When Ni₅Fe in C2/m is calculated with r2SCAN meta-GGA (remark: metallic, and in good metals electrons carry most of the heat), the bulk modulus divided by modulus of rigidity is 2.10, the longitudinal wave velocity is 6.19 km s⁻¹, the shear wave velocity is 3.34 km s⁻¹, the Debye-averaged speed of sound is 3.73 km s⁻¹, the characteristic Debye temperature Θ is 503 K and the minimum lattice contribution to the thermal conductivity is 1.5 W/(m K). We ran r2SCAN meta-GGA on Zn₂Ca₂P₃ in C2/m and found that its bulk modulus divided by modulus of rigidity is 1.49, its longitudinal wave velocity is 5.98 km s⁻¹, its shear wave velocity is 3.56 km s⁻¹, its Debye-averaged speed of sound is 3.94 km s⁻¹, its characteristic Debye temperature Θ is 434 K and its minimum lattice contribution to the thermal conductivity is 1.0 W/(m K). We ran r2SCAN meta-GGA on Ca2Ga2O5 in Ima2 and found that its bulk modulus divided by modulus of rigidity is 2.11, its longitudinal wave velocity is 7.19 km s⁻¹, its shear wave velocity is 3.88 km s⁻¹, its Debye-averaged speed of sound is 4.33 km s⁻¹, its characteristic Debye temperature Θ is 561 K and its minimum lattice contribution to the thermal conductivity is 1.6 W/(m K). When Pt5In in C2/m is calculated with r2SCAN meta-GGA (remark: metallic, and in good metals electrons carry most of the heat), the bulk modulus divided by modulus of rigidity is 4.11, the longitudinal wave velocity is 4.04 km s⁻¹, the shear wave velocity is 1.73 km s⁻¹, the Debye-averaged speed of sound is 1.96 km s⁻¹, the characteristic Debye temperature Θ is 232 K and the minimum lattice contribution to the thermal conductivity is 0.66 W/(m K). We ran r2SCAN meta-GGA on BaSr2Mg3 in P4/mmm (remark: metallic, and in good metals electrons carry most of the heat) and found that its bulk modulus divided by modulus of rigidity is 1.63, its longitudinal wave velocity is 3.55 km s⁻¹, its shear wave velocity is 2.06 km s⁻¹, its Debye-averaged speed of sound is 2.29 km s⁻¹, its characteristic Debye temperature Θ is 202 K and its minimum lattice contribution to the thermal conductivity is 0.37 W/(m K). When lithium monoarsenide in P2₁/c is calculated with r2SCAN meta-GGA, the bulk modulus divided by modulus of rigidity is 1.72, the longitudinal wave velocity is 4.00 km s⁻¹, the shear wave velocity is 2.29 km s⁻¹, the Debye-averaged speed of sound is 2.54 km s⁻¹, the characteristic Debye temperature Θ is 288 K and the minimum lattice contribution to the thermal conductivity is 0.69 W/(m K). When Ga₃YSi in C2/m is calculated with r2SCAN meta-GGA (remark: metallic, and in good metals electrons carry most of the heat), the bulk modulus divided by modulus of rigidity is 1.84, the longitudinal wave velocity is 4.69 km s⁻¹, the shear wave velocity is 2.63 km s⁻¹, the Debye-averaged speed of sound is 2.93 km s⁻¹, the characteristic Debye temperature Θ is 325 K and the minimum lattice contribution to the thermal conductivity is 0.77 W/(m K). We ran r2SCAN meta-GGA on Mn2Zn5 in C2/c (remark: metallic, and in good metals electrons carry most of the heat) and found that its bulk modulus divided by modulus of rigidity is 2.06, its longitudinal wave velocity is 4.51 km s⁻¹, its shear wave velocity is 2.45 km s⁻¹, its Debye-averaged speed of sound is 2.73 km s⁻¹, its characteristic Debye temperature Θ is 336 K and its minimum lattice contribution to the thermal conductivity is 0.90 W/(m K). When BeMgS₂ in P4̄m2 is calculated with r2SCAN meta-GGA, the bulk modulus divided by modulus of rigidity is 2.20, the longitudinal wave velocity is 7.40 km s⁻¹, the shear wave velocity is 3.93 km s⁻¹, the Debye-averaged speed of sound is 4.40 km s⁻¹, the characteristic Debye temperature Θ is 497 K and the minimum lattice contribution to the thermal conductivity is 1.2 W/(m K). When C4H4O4Pb in P21/c is calculated with r2SCAN+rVV10, the bulk modulus divided by modulus of rigidity is 2.37, the longitudinal wave velocity is 3.10 km s⁻¹, the shear wave velocity is 1.61 km s⁻¹, the Debye-averaged speed of sound is 1.80 km s⁻¹, the characteristic Debye temperature Θ is 246 K and the minimum lattice contribution to the thermal conductivity is 0.74 W/(m K). We ran r2SCAN meta-GGA on Ag₃LaCa₂ in P4/mmm (remark: metallic, and in good metals electrons carry most of the heat) and found that its bulk modulus divided by modulus of rigidity is 2.58, its longitudinal wave velocity is 3.34 km s⁻¹, its shear wave velocity is 1.69 km s⁻¹, its Debye-averaged speed of sound is 1.89 km s⁻¹, its characteristic Debye temperature Θ is 191 K and its minimum lattice contribution to the thermal conductivity is 0.43 W/(m K). When C₁₃H₁₃CuKN₂O₃S in P1̄ is calculated with r2SCAN+rVV10, the bulk modulus divided by modulus of rigidity is 2.47, the longitudinal wave velocity is 3.63 km s⁻¹, the shear wave velocity is 1.86 km s⁻¹, the Debye-averaged speed of sound is 2.09 km s⁻¹, the characteristic Debye temperature Θ is 286 K and the minimum lattice contribution to the thermal conductivity is 0.87 W/(m K). When Al₂Ga₂Mg₃ in Immm is calculated with r2SCAN meta-GGA (remark: metallic, and in good metals electrons carry most of the heat), the bulk modulus divided by modulus of rigidity is 2.57, the longitudinal wave velocity is 5.15 km s⁻¹, the shear wave velocity is 2.61 km s⁻¹, the Debye-averaged speed of sound is 2.92 km s⁻¹, the characteristic Debye temperature Θ is 329 K and the minimum lattice contribution to the thermal conductivity is 0.82 W/(m K). We ran r2SCAN meta-GGA on PdRhNiHf in Pmmm (remark: metallic, and in good metals electrons carry most of the heat) and found that its bulk modulus divided by modulus of rigidity is 2.07, its longitudinal wave velocity is 5.16 km s⁻¹, its shear wave velocity is 2.79 km s⁻¹, its Debye-averaged speed of sound is 3.12 km s⁻¹, its characteristic Debye temperature Θ is 380 K and its minimum lattice contribution to the thermal conductivity is 1.0 W/(m K). We ran r2SCAN meta-GGA on Zr3TiMn8 in P1 (remark: metallic, and in good metals electrons carry most of the heat) and found that its bulk modulus divided by modulus of rigidity is 1.12, its longitudinal wave velocity is 5.20 km s⁻¹, its shear wave velocity is 3.32 km s⁻¹, its Debye-averaged speed of sound is 3.65 km s⁻¹, its characteristic Debye temperature Θ is 431 K and its minimum lattice contribution to the thermal conductivity is 1.0 W/(m K). We ran r2SCAN meta-GGA on NbNaN₂ in R3̄m and found that its bulk modulus divided by modulus of rigidity is 1.39, its longitudinal wave velocity is 7.48 km s⁻¹, its shear wave velocity is 4.53 km s⁻¹, its Debye-averaged speed of sound is 5.01 km s⁻¹, its characteristic Debye temperature Θ is 653 K and its minimum lattice contribution to the thermal conductivity is 1.8 W/(m K). We ran r2SCAN meta-GGA on dimanganese nitride in P4₂/mnm (remark: metallic, and in good metals electrons carry most of the heat) and found that its bulk modulus divided by modulus of rigidity is 1.83, its longitudinal wave velocity is 5.96 km s⁻¹, its shear wave velocity is 3.35 km s⁻¹, its Debye-averaged speed of sound is 3.73 km s⁻¹, its characteristic Debye temperature Θ is 493 K and its minimum lattice contribution to the thermal conductivity is 1.4 W/(m K). When Ni₆CrTi in P6̄m2 is calculated with r2SCAN meta-GGA (remark: metallic, and in good metals electrons carry most of the heat), the bulk modulus divided by modulus of rigidity is 2.35, the longitudinal wave velocity is 6.18 km s⁻¹, the shear wave velocity is 3.22 km s⁻¹, the Debye-averaged speed of sound is 3.60 km s⁻¹, the characteristic Debye temperature Θ is 480 K and the minimum lattice contribution to the thermal conductivity is 1.4 W/(m K). We ran r2SCAN+rVV10 on Y2MnSe4 in Fd-3m and found that its bulk modulus divided by modulus of rigidity is 2.89, its longitudinal wave velocity is 4.29 km s⁻¹, its shear wave velocity is 2.08 km s⁻¹, its Debye-averaged speed of sound is 2.34 km s⁻¹, its characteristic Debye temperature Θ is 231 K and its minimum lattice contribution to the thermal conductivity is 0.52 W/(m K). When SnIrSr in C2/m is calculated with r2SCAN meta-GGA (remark: metallic, and in good metals electrons carry most of the heat), the bulk modulus divided by modulus of rigidity is 2.02, the longitudinal wave velocity is 3.23 km s⁻¹, the shear wave velocity is 1.76 km s⁻¹, the Debye-averaged speed of sound is 1.96 km s⁻¹, the characteristic Debye temperature Θ is 196 K and the minimum lattice contribution to the thermal conductivity is 0.42 W/(m K). We ran r2SCAN meta-GGA on PtFe₈Ti₃ in P3m1 (remark: metallic, and in good metals electrons carry most of the heat) and found that its bulk modulus divided by modulus of rigidity is 1.96, its longitudinal wave velocity is 5.60 km s⁻¹, its shear wave velocity is 3.09 km s⁻¹, its Debye-averaged speed of sound is 3.44 km s⁻¹, its characteristic Debye temperature Θ is 434 K and its minimum lattice contribution to the thermal conductivity is 1.2 W/(m K). When inverse spinel magnesium indium oxide in P4₁22 is calculated with r2SCAN meta-GGA, the bulk modulus divided by modulus of rigidity is 2.67, the longitudinal wave velocity is 6.22 km s⁻¹, the shear wave velocity is 3.11 km s⁻¹, the Debye-averaged speed of sound is 3.49 km s⁻¹, the characteristic Debye temperature Θ is 447 K and the minimum lattice contribution to the thermal conductivity is 1.3 W/(m K). We ran r2SCAN meta-GGA on Sc3RhZn in Cmcm (remark: metallic, and in good metals electrons carry most of the heat) and found that its bulk modulus divided by modulus of rigidity is 2.30, its longitudinal wave velocity is 5.09 km s⁻¹, its shear wave velocity is 2.67 km s⁻¹, its Debye-averaged speed of sound is 2.99 km s⁻¹, its characteristic Debye temperature Θ is 333 K and its minimum lattice contribution to the thermal conductivity is 0.82 W/(m K). We ran r2SCAN meta-GGA on Zn₆MgLa₂ in P3̄m1 (remark: metallic, and in good metals electrons carry most of the heat) and found that its bulk modulus divided by modulus of rigidity is 4.71, its longitudinal wave velocity is 3.51 km s⁻¹, its shear wave velocity is 1.43 km s⁻¹, its Debye-averaged speed of sound is 1.62 km s⁻¹, its characteristic Debye temperature Θ is 176 K and its minimum lattice contribution to the thermal conductivity is 0.47 W/(m K).